Simulation summary

1. cubic strontium pyrotantalate (Sr₂Ta₂O₇) [Fd-3m, #227]: PET-MAD-S 1.6 (machine-learned potential) volume of the unit cell 1207 Å³, number of formula units Z 8